Simulation summary

Pt9Sn2Ge (P4/mmm); r2SCAN; Fermi-level DOS including spin-orbit effects: 0.39 per eV per atom